DFT results

At the r2SCAN+rVV10 level, CaLaOs₄Si₄ (calcium lanthanum osmium silicide) (space group P4/mmm) shows a density of 10.08 g/cm³, an energy above competing phases of 8 meV/atom, a cohesive energy of 6.66 eV/atom and a states at Fermi level of 0.56 per eV per atom. At the r2SCAN meta-GGA level, CaAlF5 (space group P21/m) shows a density of 2.88 g/cm³ and a cohesive energy of 5.44 eV/atom. According to r2SCAN meta-GGA, PtCu₄Al₂ intermetallic (space group C2/m) has a density of 9.34 g/cm³, an energy above competing phases of 77 meV/atom, a cohesive energy of 4.43 eV/atom and a states at Fermi level of 0.29 per eV per atom. At the r2SCAN meta-GGA level, NaPd₂Zn₃ intermetallic (space group P6/mmm) shows a density of 7.01 g/cm³, an energy above competing phases of 17 meV/atom, a cohesive energy of 2.69 eV/atom and a states at Fermi level of 0.22 per eV per atom.